First-principles data

We ran rev-vdW-DF2 on GeSn10C3 (space group R3m) and found that its volume of the unit cell (hexagonal axes) is 984.1 Å³ and its number of formula units Z is 3.
We ran r2SCAN+rVV10 on AlInCuTe4 (space group P-3m1) and found that its conventional cell volume (14 atoms) is 418.7 Å³.
When La2AlSi (space group Pmc21) is calculated with PET-OMAD-S (machine-learned potential), the unit-cell volume (8 atoms) is 210.5 Å³.
When ZnHg3S2Se2 (space group P3m1) is calculated with vdW-DF, the cell volume is 221.8 Å³, the number of formula units Z is 1 and the volume per atom is 27.73 Å³.
We ran r2SCAN on Al3GeS2 (space group P3m1) and found that its cell volume V (6 atoms) is 134.9 Å³ and its volume per atom is 22.49 Å³.
When Ru2VTa (space group P4/mmm) is calculated with PET-MAD-S 1.6 (machine-learned potential), the cell volume (4 atoms) is 58.54 Å³.
When NbTaHf (space group P3m1) is calculated with PET-OMAD-S (machine-learned potential), the unit cell volume (Z = 1) is 56.22 Å³.
When AlGd3 (space group Pm-3m) is calculated with r2SCAN, the unit cell volume (Z = 1) is 111.4 Å³.
We ran MACE-MPA-0 (machine-learned potential) on NiCu (space group C2/m) and found that its unit-cell volume (8 atoms) is 91.28 Å³.
When In2Ti6N (space group P-3m1) is calculated with HSE06, the conventional cell volume is 144.8 Å³ and the number of formula units Z is 1.
We ran MACE-MPA-0 (machine-learned potential) on WCrCuS4 (space group P2/m) and found that its unit cell volume is 140.4 Å³, its number of formula units Z is 1 and its volume per atom is 20.06 Å³.
When AlZr4N3 (space group P63/mmc) is calculated with revTPSS, the cell volume is 226.2 Å³ and the number of atoms in the cell is 16.
When Al2EuC2 (space group P-3m1) is calculated with PBE, the unit cell volume is 68.15 Å³, the number of atoms in the cell is 5 and the volume per atom is 13.63 Å³.
We ran r2SCAN+rVV10 on Sc3SbS6 (space group R3) and found that its volume of the unit cell (hexagonal axes, 30 atoms) is 657.0 Å³.
When PdBaO3 (space group P63/mmc) is calculated with PBEsol, the unit cell volume (10 atoms) is 144.7 Å³.
We ran rigid-ion Morse (force field) on SnGeO4 (space group P321) and found that its conventional cell volume is 277.6 Å³ and its number of formula units Z is 2.
When Bi2O2S (space group I4/mmm) is calculated with MACE-MPA-0 (machine-learned potential), the unit cell volume (10 atoms) is 178.9 Å³.
We ran r2SCAN+rVV10 on In2Sc4N (space group Cmmm) and found that its conventional cell volume (14 atoms) is 266.7 Å³ and its volume per atom is 19.05 Å³.
When H4B2O4 (space group P21/c) is calculated with r2SCAN+rVV10, the unit cell volume is 335.2 Å³, the number of formula units Z is 4 and the volume per atom is 8.380 Å³.
When V3Hf2N5 (space group P-6m2) is calculated with SevenNet-l3i5 (machine-learned potential), the conventional cell volume is 101.0 Å³ and the number of formula units Z is 1.
When ordered Zr0.5Hf0.5O2 (space group C2) is calculated with PBEsol, the conventional cell volume (24 atoms) is 724.4 Å³ and the volume per atom is 30.18 Å³.
We ran r2SCAN on ReGe53 (space group F-43m) and found that its unit cell volume (216 atoms) is 4936 Å³.
We ran B1WC on MgCd2SSe2 (space group P-3m1) and found that its conventional cell volume is 124.1 Å³ and its number of formula units Z is 1.
We ran r2SCAN on Ga6Rh7La4 (space group Im-3m) and found that its unit cell volume is 644.3 Å³ and its number of formula units Z is 2.